Calculated properties

r²SCAN predicts that Zr3Cu4Sn4 (Immm) has a unit-cell volume of 409.2 Å³, a number of atoms in the cell of 22 and a volume per atom of 18.60 Å³.

r²SCAN predicts that La2Ir5B4 (Fmmm) has a unit-cell volume of 637.1 Å³ and a number of formula units Z of 4.

r²SCAN predicts that KCu3PdO6 (R-3m) has a unit-cell volume (hexagonal axes) of 569.6 Å³ and a number of formula units Z of 3.

r2SCAN+D3(BJ) gives Al2TeS4 (C2/m) a unit-cell volume of 324.8 Å³ and a number of formula units Z of 2.

SCAN predicts that matlockite-type SrClF has a unit-cell volume of 116.5 Å³ and a number of formula units Z of 2.

optB88-vdW predicts that HfCl4 (P2/c) has a unit-cell volume (Z = 2) of 266.5 Å³.

r2SCAN+rVV10 predicts that RuRhZnSn (F-43m) has a unit-cell volume of 235.4 Å³, a number of atoms in the cell of 16 and a volume per atom of 14.71 Å³.

rVV10 predicts that Sb2Sc2SeS3Te2 (Cm) has a unit-cell volume of 541.8 Å³ and a number of formula units Z of 2.

EAM (force field) gives CoNiAl2 (Imm2) a unit-cell volume (Z = 6) of 316.4 Å³ and a volume per atom of 13.19 Å³.

SevenNet-l3i5 (machine-learned potential) gives RhBiSe (P2_13) a unit-cell volume of 260.9 Å³, a number of formula units Z of 4 and a volume per atom of 21.74 Å³.

HSE gives ScTi3N4 (Cmmm) a unit-cell volume of 155.5 Å³, a number of atoms in the cell of 16 and a volume per atom of 9.719 Å³.

r2SCAN+rVV10 gives YPS (Pnma) a unit-cell volume (Z = 8) of 475.0 Å³.

PET-OMAD-S (machine-learned potential) gives Ga3Bi (P6_3/mmc) a unit-cell volume (Z = 2) of 174.4 Å³.

SOGGA gives WPd3 (Fmmm) a unit-cell volume (16 atoms) of 230.2 Å³ and a volume per atom of 14.39 Å³.

optB88-vdW predicts that HfZr2N3 (P-3m1) has a unit-cell volume (6 atoms) of 72.20 Å³ and a volume per atom of 12.03 Å³.

GGA-PBEsol gives GaAlInP3 (P3m1) a unit-cell volume of 131.5 Å³, a number of formula units Z of 1 and a volume per atom of 21.92 Å³.

HSE06+D3 predicts that tetragonal BaWO4 has a unit-cell volume (24 atoms) of 392.9 Å³ and a volume per atom of 16.37 Å³.

rVV10 predicts that DySBr (Pmmn) has a unit-cell volume of 175.5 Å³ and a number of atoms in the cell of 6.

MACE-MPA-0 (machine-learned potential) predicts that Sc5AlN6 (P2/m) has a unit-cell volume of 132.3 Å³ and a number of atoms in the cell of 12.

MS2 predicts that MoP (P63/mmc) has a unit-cell volume (4 atoms) of 57.55 Å³.

r2SCAN+rVV10 gives ThSiTe (P4/nmm) a unit-cell volume (Z = 2) of 160.6 Å³ and a volume per atom of 26.76 Å³.

GGA-PBEsol gives Ti4N3SO (Cm) a unit-cell volume of 205.9 Å³, a number of formula units Z of 2 and a volume per atom of 11.44 Å³.

HSE12s gives Cu3Au-type MnNi3 a unit-cell volume (Z = 1) of 48.22 Å³ and a volume per atom of 12.06 Å³.

r2SCAN+D4 gives SiS2 (P6_3/mmc) a unit-cell volume of 109.6 Å³ and a number of formula units Z of 2.

OFR2 predicts that CoGa3 (P4_2/mnm) has a unit-cell volume (Z = 4) of 242.1 Å³.

r²SCAN predicts that Au6Zn2Al (C2/m) has a unit-cell volume (18 atoms) of 295.7 Å³.

r2SCAN+rVV10 gives ZrNbO4 (C2/m) a unit-cell volume (24 atoms) of 334.3 Å³.

PET-OMat-S (machine-learned potential) gives PbGe2Si7 (R3m) a unit-cell volume (hexagonal axes, Z = 3) of 683.2 Å³.

r²SCAN gives Li2Fe5S8 (I-4m2) a unit-cell volume (Z = 2) of 601.8 Å³.

PET-OMat-S (machine-learned potential) gives MgSc7 (P-6m2) a unit-cell volume of 195.7 Å³, a number of atoms in the cell of 8 and a volume per atom of 24.46 Å³.

WC predicts that MgHgTe2 (Pmn2_1) has a unit-cell volume of 269.3 Å³ and a number of formula units Z of 2.

r2SCAN+rVV10 gives KTl2AsCl6 (R-3) a unit-cell volume (hexagonal axes, Z = 3) of 882.3 Å³ and a volume per atom of 29.41 Å³.